Task: estimate the r²SCAN with HSE06 band edges result for Li on Mg's site in MgBeO2 (Pna21) (remark: further charges may be stable).
Answer: zero phonon line (electron capture at charge 0) 4.71 eV, relaxation energy (electron capture at charge 0) 1.49 eV, mean phonon energy (electron capture at charge 0) 83 meV, lower bound on the Huang Rhys factor (electron capture at charge 0) 18.0, classical barrier to nonradiative capture (electron capture at charge 0) 1.74 eV and emission peak if radiative (electron capture at charge 0) 3.22 eV

Task: estimate the r²SCAN with HSE06 band edges result for Cl on O's site in Bi2SiO5 (Cmc21) (site 8b at 0.25 0.49 0.22) (remark: further charges may be stable).
Answer: zero phonon line (hole capture at charge 0) 3.82 eV, relaxation energy (hole capture at charge 0) 1.16 eV, mean phonon energy (hole capture at charge 0) 41 meV, lower bound on the Huang Rhys factor (hole capture at charge 0) 28.2, classical barrier to nonradiative capture (hole capture at charge 0) 1.51 eV and emission peak if radiative (hole capture at charge 0) 2.65 eV

Task: estimate the r²SCAN with HSE06 band edges result for a missing Pt atom (v_Pt) in TlPt2Se3 (P-3m1) (atomic position 3e: 0.5, 0, 0) (remark: further charges may be stable).
Answer: zero phonon line (electron capture at charge 0) 0.77 eV, relaxation energy (electron capture at charge 0) 0.48 eV, mean phonon energy (electron capture at charge 0) 15 meV and classical barrier to nonradiative capture (electron capture at charge 0) 0.05 eV

Q: What does r²SCAN with HSE06 band edges give for Mn replacing Zn (Mn_Zn) in Cd3ZnS4 (P-43m)?
A: The zero phonon line (electron capture at charge +1) is 2.13 eV, the relaxation energy (electron capture at charge +1) is 0.36 eV, the mean phonon energy (electron capture at charge +1) is 33 meV and the emission peak if radiative (electron capture at charge +1) is 1.76 eV.

Q: What does r²SCAN with HSE06 band edges give for the O self-interstitial (O_i) in TiSiO4 (F-43m)?
A: The zero phonon line (hole capture at charge -1) is 3.36 eV and the relaxation energy (hole capture at charge -1) is 2.56 eV.

Task: estimate the r²SCAN+rVV10 with HSE06 band edges result for Mn replacing Sc (Mn_Sc) in Rb2YScTe4 (P2/m).
Answer: zero phonon line (electron capture at charge 0) 1.36 eV, relaxation energy (electron capture at charge 0) 0.33 eV, mean phonon energy (electron capture at charge 0) 14 meV and emission peak if radiative (electron capture at charge 0) 1.02 eV

Task: estimate the r²SCAN with HSE06 band edges result for H at an interstitial site (H_i) in AlV3O9 (C2/c).
Answer: zero phonon line (hole capture at charge 0) 2.74 eV, relaxation energy (hole capture at charge 0) 0.73 eV, mean phonon energy (hole capture at charge 0) 108 meV, lower bound on the Huang Rhys factor (hole capture at charge 0) 6.8, classical barrier to nonradiative capture (hole capture at charge 0) 1.38 eV and emission peak if radiative (hole capture at charge 0) 2.01 eV

Task: estimate the r²SCAN with HSE06 band edges result for Dy replacing Li (Dy_Li) in K2LiAlH6 (R-3m).
Answer: zero phonon line (hole capture at charge +1) 2.15 eV, relaxation energy (hole capture at charge +1) 1.03 eV, mean phonon energy (hole capture at charge +1) 86 meV, classical barrier to nonradiative capture (hole capture at charge +1) 0.31 eV, emission peak if radiative (hole capture at charge +1) 1.12 eV and emission width at 300 K (hole capture at charge +1) 0.72 eV

Q: What does r²SCAN with HSE06 band edges give for a Zn-on-Sr antisite defect (Zn_Sr) in SrZnAsF (P4/nmm)?
A: The zero phonon line (hole capture at charge -1) is 0.90 eV, the relaxation energy (hole capture at charge -1) is 0.37 eV, the mean phonon energy (hole capture at charge -1) is 18 meV, the lower bound on the Huang Rhys factor (hole capture at charge -1) is 20.8, the classical barrier to nonradiative capture (hole capture at charge -1) is 0.19 eV and the emission peak if radiative (hole capture at charge -1) is 0.53 eV.

Q: What does r²SCAN with HSE06 band edges give for N replacing S (N_S) in hexagonal Ga2S3 (Wyck. 6a, frac. coords. 0.0 0.35 0.87) (remark: further charges may be stable)?
A: The zero phonon line (electron capture at charge 0) is 2.30 eV, the relaxation energy (electron capture at charge 0) is 0.58 eV, the mean phonon energy (electron capture at charge 0) is 32 meV, the lower bound on the Huang Rhys factor (electron capture at charge 0) is 18.1, the classical barrier to nonradiative capture (electron capture at charge 0) is 1.29 eV and the emission peak if radiative (electron capture at charge 0) is 1.72 eV.

Task: estimate the r²SCAN with HSE06 band edges result for O on As's site in IrSbAs (P21/c).
Answer: zero phonon line (hole capture at charge 0) 0.97 eV, relaxation energy (hole capture at charge 0) 0.09 eV, emission peak if radiative (hole capture at charge 0) 0.88 eV and emission width at 300 K (hole capture at charge 0) 0.16 eV

Task: estimate the r²SCAN with HSE06 band edges result for O replacing F (O_F) in PtF4 (Fdd2) (16b (0.12, 0.09, 0.26)).
Answer: zero phonon line (hole capture at charge -1) 2.71 eV, relaxation energy (hole capture at charge -1) 0.21 eV, mean phonon energy (hole capture at charge -1) 62 meV, lower bound on the Huang Rhys factor (hole capture at charge -1) 3.3, classical barrier to nonradiative capture (hole capture at charge -1) 7.59 eV and emission peak if radiative (hole capture at charge -1) 2.51 eV

Task: estimate the r²SCAN with HSE06 band edges result for a missing Rb atom (v_Rb) in RbTmP4O12 (P2_1/c) (remark: further charges may be stable).
Answer: zero phonon line (electron capture at charge 0) 5.85 eV, relaxation energy (electron capture at charge 0) 1.52 eV, mean phonon energy (electron capture at charge 0) 88 meV, lower bound on the Huang Rhys factor (electron capture at charge 0) 17.3, classical barrier to nonradiative capture (electron capture at charge 0) 3.09 eV and emission peak if radiative (electron capture at charge 0) 4.33 eV

Q: What does r²SCAN with HSE06 band edges give for Cl replacing O (Cl_O) in SrZr6O2F22 (P6_3mc) (on the 2b lattice site, (x, y, z) = (1/3, 2/3, 0.35)) (remark: The perfect crystal gains by a distortion that a defect or a carrier set off in another calculation, so it is probably unstable at 0 K, and these numbers are for the undistorted form)?
A: The zero phonon line (hole capture at charge 0) is 5.49 eV, the relaxation energy (hole capture at charge 0) is 1.49 eV, the mean phonon energy (hole capture at charge 0) is 55 meV, the lower bound on the Huang Rhys factor (hole capture at charge 0) is 26.9, the classical barrier to nonradiative capture (hole capture at charge 0) is 2.69 eV and the emission peak if radiative (hole capture at charge 0) is 4.00 eV.

Q: What does r²SCAN with HSE06 band edges give for C replacing O (C_O) in coesite (SiO2) (site (0.23, 0.35, 0.67), multiplicity 8, Wyckoff letter f) (remark: further charges may be stable)?
A: The zero phonon line (hole capture at charge -2) is 5.00 eV, the relaxation energy (hole capture at charge -2) is 1.13 eV, the mean phonon energy (hole capture at charge -2) is 86 meV, the classical barrier to nonradiative capture (hole capture at charge -2) is 3.29 eV, the emission peak if radiative (hole capture at charge -2) is 3.86 eV and the emission width at 300 K (hole capture at charge -2) is 0.76 eV.

Task: estimate the r²SCAN with HSE06 band edges result for H at an interstitial site (H_i) in scheelite-type LaAsO4.
Answer: zero phonon line (hole capture at charge -1) 3.86 eV, relaxation energy (hole capture at charge -1) 1.43 eV, mean phonon energy (hole capture at charge -1) 60 meV, lower bound on the Huang Rhys factor (hole capture at charge -1) 24.1, classical barrier to nonradiative capture (hole capture at charge -1) 1.03 eV and emission peak if radiative (hole capture at charge -1) 2.43 eV